First-principles data

Compound  Symmetry  System  Functional  Remark  Result
Gd$_{3}$Co$_{2}$Zn  P4/mmm  at the lattice parameters of Lu$_{3}$Co$_{2}$Zn  PBEsol  -  elastic stiffness c13 87.26 GPa; elastic stiffness c33 145.9 GPa; elastic stiffness c44 36.18 GPa; maximum local spin moment 7.033 μ_B; Poisson's ratio from the Hill-averaged bulk and shear moduli 0.354; isotropic aggregate V$_{P}$ 3.960 km s⁻¹
Rb4BiPu3Se8  R-3m  -  r2SCAN+rVV10  -  mean atomic volume 32 A^3/atom
SrY2CrN4  Cmcm  -  r²SCAN  -  elastic modulus c$_{44}$ 52.0 GPa; elastic modulus c$_{55}$ 88.4 GPa; elastic modulus c$_{66}$ 74.4 GPa
gamma′-TaCo$_{3}$  -  -  EAM (force field)  -  bulk modulus B 225 GPa
tetragonal PbTiO$_{3}$(100) on a HgCdTe$_{2}$(100) [zincblende (110)] substrate  -  -  r2SCAN+rVV10 with HSE06 band edges  -  valence band offset E$_{v}$(film) − E$_{v}$(substrate) -1.57 eV; conduction band offset E$_{c}$(film) − E$_{c}$(substrate) 0.853 eV
C$_{6}$H$_{6}$F$_{4}$N$_{2}$O$_{3}$  P2$_{1}$  -  r2SCAN+rVV10 shifted to the HSE06 gap  -  long-wavelength index of refraction 1.61; electronic contribution to the dielectric constant 2.59; refractive index n (λ = 589 nm) 1.64; birefringence in the long-wavelength limit 0.269; birefringence value (Δn) at λ = 589 nm 0.293; Abbe no. 27
Ba$_{3}$Mg$_{4}$Ag$_{4}$  Immm  -  r²SCAN  -  Drude plasma energy ħΩ_p 3.03 eV; rms band velocity at the Fermi level 4.30 ×10⁵ m/s; ρλ 24.8 ×10⁻¹⁶ Ω m²; lowest Drude plasma frequency 2.34 eV; largest principal plasma frequency 3.49 eV; resistivity–mean free path product along the best axis 19.5 ×10⁻¹⁶ Ω m²
PrH$_{2}$(111) grown on ScAlN$_{2}$(010) [wurtzite (10-10)]  -  -  r2SCAN+rVV10  this method failed a lab check: work of separation  work of interfacial separation 1.29 J m⁻²
Y$_{2}$Ni$_{2}$Te  P-6m2  (0001) plane strained biaxially by +1%  r²SCAN  -  lowest ω$_{opt}$(Γ) (< 0 if imaginary) 80.57 cm-1
In–Hf–O glass (26.8 at.% In, 11 at.% Hf and 62.2 at.% O)  -  -  r2SCAN with HSE06's shift  a learned potential made the glass  n(633 nm) 2.095
Ba$_{4}$P$_{2}$I  R-3m  -  r2SCAN+rVV10  -  average Ba Bader charge 1.16 e; average P Bader charge -1.91 e; average I Bader charge -0.82 e
AlB2-type yttrium diboride  P6/mmm  -  r²SCAN  -  Drude plasma energy 5.2 eV; r.m.s. band velocity at the Fermi level 0.67 ×10⁶ m/s; logarithmic average phonon frequency ω$_{log}$ 39 meV; λ-weighted rms phonon frequency √⟨ω²⟩ 49 meV; Eliashberg function moment 2∫ω α²F(ω) dω 1000 meV²; phonon energy at which the cumulative electron-phonon coupling λ(ω) reaches half its total 51 meV
Rb$_{2}$AgCoCl$_{6}$(10-10)  P-3m1  5.9 Å thick film  PBEsol  -  surface electron affinity 4.0 eV
W3MoTe8  P-6m2  -  r2SCAN + spin-orbit coupling  The undoped crystal's own electrons and holes change the coefficient by 10 μV/K or more up to 10¹⁸ per cm³ at 600 K and up to 10¹⁹ at 900 K, and the second set's often at heavier doping and lower temperature too. Those values hang on the gap, and on giving electrons and holes the same relaxation time. r2SCAN usually makes a gap too narrow  σ$_{a}$/τ (undoped, 600 K) 0.013 ×10¹⁸ per Ω m s; σ$_{a}$/τ (undoped, 900 K) 0.22 ×10¹⁸ per Ω m s
Cs$_{2}$Rb$_{2}$HgSb$_{2}$  R-3m  (0001) plane strained biaxially by -2%  HSE06  -  lattice parameter a 6.275 angstrom; cell length c 31.97 angstrom; volumetric mass density 4.025 g cm⁻³; average nearest-neighbor distance 3.341 angstrom; minimum distance from Sb to its nearest neighbors 2.671 angstrom; longest Sb–neighbour distance in the first coordination sphere 2.671 angstrom
triclinic nickel metavanadate  -  -  r2SCAN+U  -  heat capacity per unit mass at constant volume and 298 K 0.629 kJ/(kg K)